NbMn4Ru in F-43m / r2SCAN / ε″ (interband, 0.5 eV) 58 / ε″ (interband, 0.75 eV) 49 / ε″ (interband, 1 eV) 45 / ε″ (interband, 1.25 eV) 51 / ε″ (interband, 1.5 eV) 45 / ε″ (interband, 2 eV) 38
GdRuCu in Imma / r2SCAN / ε″ (interband, 3 eV) 17 / ε″ (interband, 5 eV) 8.4
CaIrInGa in Cmc21 / r2SCAN / ε″ (interband, 3 eV) 10 / ε″ (interband, 5 eV) 6.0
PtAu2Ga6 in Immm / r2SCAN / ε″ (interband, 3 eV) 19 / ε″ (interband, 5 eV) 4.0
La2Rh3AuSn4 in P-4m2 / r2SCAN / ε″ (interband, 0.5 eV) 79 / ε″ (interband, 0.75 eV) 42 / ε″ (interband, 1 eV) 25 / ε″ (interband, 1.25 eV) 16 / ε″ (interband, 1.5 eV) 13 / ε″ (interband, 2 eV) 12
Sc5RhPt4 in P4/mmm / r2SCAN / ε″ (interband, 3 eV) 3.6 / ε″ (interband, 5 eV) 19
LaNbMnGe2 in I-4m2 / r2SCAN / ε″ (interband, 3 eV) 13 / ε″ (interband, 5 eV) 10
Ca2Co2Rh3B4 in Fmmm / r2SCAN / ε″ (interband, 0.5 eV) 32 / ε″ (interband, 0.75 eV) 28 / ε″ (interband, 1 eV) 27 / ε″ (interband, 1.25 eV) 27 / ε″ (interband, 1.5 eV) 25 / ε″ (interband, 2 eV) 17